Simulation summary

Ba2PuSbO6 (I4/m, no. 87)
functional: r2SCAN
effective mass of electrons: 2.30 m_e

PbHg3S2Se2 (Pmm2, no. 25), Amm2-ordered
functional: PBEsol
effective mass of electrons: 0.43 m_e

Ca3S2Cl2 (C2/m, no. 12)
functional: r2SCAN+rVV10
effective mass of electrons: 0.64 m_e

CsKCdO2 (C2/m, no. 12)
functional: r2SCAN
effective mass of electrons: 0.33 m_e

MnIn5Br8 (R3m, no. 160)
functional: r2SCAN+U+rVV10
effective mass of electrons: 0.69 m_e

CaCdMnF6 (P42nm)
functional: r2SCAN+U
effective mass of electrons: 0.56 m_e

Ba2ZrPtO6 (Fm-3m, no. 225)
functional: PBEsol
remark: doubtful
effective mass of electrons: 0.41 m_e

C12H12Cl6Cu2Zr (P2_1/m, no. 11)
functional: r2SCAN+rVV10
effective mass of electrons: 4.90 m_e